Computed values

[PW91] Mg5Zn3S8 in R3m: conventional cell volume (hexagonal axes) = 853.3 Å³, number of formula units Z = 3
[r2SCAN+U+rVV10] MgTiCl6 in P-31m: unit cell volume (Z = 1) = 199.0 Å³
[CHGNet 0.3.0 (machine-learned potential)] Fe3SbO7 in R3m: cell volume V (hexagonal axes) = 441.8 Å³, number of atoms in the cell = 33
[DFT (PBE)] KLaSn2O6 in Amm2: unit cell volume = 277.6 Å³, number of atoms in the cell = 20